Computed values

CaZrV2O7 [C2] was studied in r2SCAN+U, where its magnetic ordering (Curie) temperature equals 15 K, its magnetic transition temperature (MFA) equals 268 K, its Weiss temperature equals 268 K, its bandwidth of the spin-wave dispersion equals 273 meV, its spin wave stiffness parameter D_sw equals 33 meV Å² and its exchange stiffness coefficient equals 0.18 pJ/m.
Within r2SCAN+rVV10, 1L α-In2Se3 (tetrahedral In down) contacted by Al(110) (remark: the sheet didn't stay whole) is found to have a rigid work of separation of 1.57 J/m^2, an equilibrium interlayer distance d_eq of 2.47 Å, a contact work function of 4.15 eV and a vacuum level with the sheet relative to that without it of 1.34 eV.
Within mBEEF, Ni2CuAl [P4/mmm] is found to have an electronic density of states near the Fermi level (within about 0.2 eV) of 0.241 states/eV per atom and an average v_F of 4.825 10⁵ m/s.
NiO2F [P-1] was studied in r2SCAN+U+rVV10, where its modulus of rigidity (G) equals 30.3 GPa, its Young's modulus equals 73.7 GPa, its Poisson's ratio equals 0.22, its crystallographic density D_x equals 3.98 g/cm³, its bulk modulus B equals 26.1 GPa and its universal anisotropy index (5G_V/G_R + K_V/K_R − 6) equals 5.7.
Within DFT (r2SCAN), Ba2MgPd6 [Fm-3m] is found to have a heat of formation of -0.44 eV per atom.
Within DFT (r2SCAN), BaSr2CuF8 [P-1] is found to have a net spin moment of 0.08 Bohr magnetons per atom.
Within hybrid DFT (HSE06), Sc2BiAs [P63/mmc] is found to have a computed band gap in the presence of spin-orbit coupling of 0.00 eV.
Na2SrO2 [P-3m1] was studied in DFT (r2SCAN), where its computed E_g (direct) equals 3.432 eV.
Ba2IrNiO6 [Fm-3m] (biaxial ε_∥ = +2%, (001) plane) was studied in PET-OMat-S (machine-learned potential), where its volume equals 13.9 Å³ per atom.
SrLu2O4 (strontium lutetium oxide) [Pnma] was studied in DFT (r2SCAN), where its centroid of the Sr-projected phonon DOS equals 147 cm⁻¹, its centroid of the Lu-projected phonon DOS equals 139 cm⁻¹ and its centroid of the O-projected phonon DOS equals 391 cm⁻¹.
Within DFT (r2SCAN), Ba5Ga3Al2Sn [P-6m2] is found to have a bare Drude plasma energy of 1.85 eV, a smallest principal Drude plasma energy ħω_p of 1.48 eV, a lowest volume plasmon energy E_p of 10.31 eV, a solar absorptance α_s (opaque) of 49 %, a visible light transmission (VLT) through a 10 nm film of 26 % and a hyperbolic bandwidth of 0.00 eV.
K3Pr2HoSe6 [C2/m] was studied in r2SCAN+rVV10 (remark: 4f levels left out), where its computed VBM–CBM gap equals 2.18 eV.
Sn3Ge3Se2S2Te2 [Cm] was studied in DFT (PBEsol), where its bulk modulus B equals 41 GPa.
ordered AlP0.5Sb0.5 [C2/m] (in the Ga2PSb lattice) was studied in DFT (PBEsol), where its lowest ω_opt(Γ) (< 0 if imaginary) equals 98.63 cm⁻¹.
Within DFT (PBEsol), Sc-site Nb (NbSc) in NaCl-type scandium monoselenide (sublattice concentration 1/16) (remark: doubtful) is found to have a ΔE_sub of 2.64 eV.
Th2O(PO4)2 (dithorium oxide phosphate) [Cmce] was studied in DFT (r2SCAN), where its single-axis rms displacement u_rms (Th, 0 K) equals 0.028 Å, its single-axis rms displacement u_rms (P, 0 K) equals 0.039 Å and its single-axis rms displacement u_rms (O, 0 K) equals 0.065 Å.
Within r2SCAN+U and HSE06, Sr2CoSbO6 [C2/m] is found to have an electronic dielectric constant of 4.58, an ε_0 − ε_∞ of 17.9, a refractive index n of 2.14, an optical birefringence of 0.186, a R (below E_g) of 0.132 and an electronic polarizability α_e of 16.1 Å³ per formula unit.
Within r2SCAN+U+rVV10, Cs2CoBr2F2 [C2/m] is found to have a minimum Co–F interatomic distance of 1.91 Å, a minimum Co–Br interatomic distance of 2.75 Å and a minimum Cs–F interatomic distance of 2.86 Å.
Ta4FeRh [P4/mcc] was studied in DFT (r2SCAN), where its bare plasma frequency ω_pl equals 2.82 eV, its Fermi velocity v_F (rms) equals 2.74 ×10⁵ m/s, its electrical resistivity times electron MFP equals 18.4 ×10⁻¹⁶ Ω m², its minimum plasma energy ħω_p equals 2.58 eV, its ħω_p (max) equals 3.25 eV and its ρ_0λ along the best axis equals 15.2 ×10⁻¹⁶ Ω m².
Within DFT (r2SCAN), non-crystalline Co83Zr10Ta7 (remark: a learned potential made the glass) is found to have a dens. of 9.420 g/cm³ and an energy of formation ΔE_f of 0.020 eV per atom.
Within DFT (r2SCAN), Li3AgS2 [Ibam] is found to have an energy above the ground-state hull of 8 meV atom⁻¹, a cohesive energy of 3.41 eV per atom and a crystallographic density D_x of 3.10 g/cm³.
Within DFT (r2SCAN), Ca3Pt3Al8 [C2/m] is found to have a modulus of rigidity (G) of 46.0 GPa, a Young's modulus of 119 GPa, a Poisson's ratio of 0.29, a crystallographic density D_x of 5.88 g/cm³, a bulk modulus B of 92.9 GPa and a universal anisotropy index (5G_V/G_R + K_V/K_R − 6) of 0.71.
Within r2SCAN+rVV10, CuGeO3 (copper germanate) [C2/m] (at a temperature of 600 K) is found to have an ω at 50% κ_ph accumulation (100 nm grains) of 97 cm⁻¹ and an ω at 90% κ_ph accumulation (100 nm grains) of 264 cm⁻¹.
Li4CdN2 [C2/m] was studied in hybrid DFT (HSE06), where its strong optical absorption onset E_onset at 10 μm⁻¹ equals 2.763 eV, its R(589 nm) equals 23.55 %, its n(589 nm) equals 2.885, its k at 589 nm equals 0.001, its n(193 nm) equals 1.401 and its k at 193 nm equals 1.652.